{"compound": "Sr2CaMgSe4", "space_group": "P2/m", "method": "r²SCAN+rVV10", "volume [Å³/atom]": 26.6}
{"compound": "C1 Hf1 Ti2", "space_group": "Cmmm, orthorhombic", "method": "HSE06 hybrid DFT", "density of states within about 0.2 eV of the Fermi level [states/eV per atom]": 0.517, "mean Fermi velocity [10⁵ m/s]": 3.977}
{"compound": "Na2HPO3", "space_group": "P21/c", "system": "at 300 K", "method": "r2SCAN meta-GGA", "lattice thermal conductivity within one 100 nm grain (a) [W/(m K)]": 1.7, "lattice thermal conductivity within one 100 nm grain (b) [W/(m K)]": 1.4, "lattice thermal conductivity within one 100 nm grain (c) [W/(m K)]": 1.8}
{"compound": "bixbyite indium oxide", "space_group": "Ia-3, cubic", "system": "F_i–Zn_In pair", "method": "HSE06 hybrid DFT", "remark": "Zn_In–F_i(0) can rearrange into a lower defect; the host may rearrange around Zn_In–F_i(0); Zn_In–F_i can rearrange into a lower defect", "net spin moment (charge 0) [μB]": 2}